Computed values

C18H12Br2 [P21/c] | r2SCAN+rVV10 | 46 component of the elastic stiffness tensor in Voigt notation 6.4 GPa
CuNi [No. 59] | r2SCAN meta-GGA | 44 component of the elastic stiffness tensor in Voigt notation 44.1 GPa | 55 component of the elastic stiffness tensor in Voigt notation 70.1 GPa | 66 component of the elastic stiffness tensor in Voigt notation 61.8 GPa
WTa [No. 12] | r2SCAN meta-GGA | 11 component of the elastic stiffness tensor in Voigt notation 390 GPa | 12 component of the elastic stiffness tensor in Voigt notation 184 GPa | 13 component of the elastic stiffness tensor in Voigt notation 192 GPa | 22 component of the elastic stiffness tensor in Voigt notation 399 GPa | 23 component of the elastic stiffness tensor in Voigt notation 193 GPa | 33 component of the elastic stiffness tensor in Voigt notation 369 GPa
manganese sulfite [No. 14] | r2SCAN+U | 44 component of the elastic stiffness tensor in Voigt notation 22.5 GPa | 55 component of the elastic stiffness tensor in Voigt notation 20.6 GPa | 66 component of the elastic stiffness tensor in Voigt notation 17.8 GPa | 15 component of the elastic stiffness tensor in Voigt notation 4.6 GPa | 25 component of the elastic stiffness tensor in Voigt notation 1.7 GPa | 35 component of the elastic stiffness tensor in Voigt notation 4.2 GPa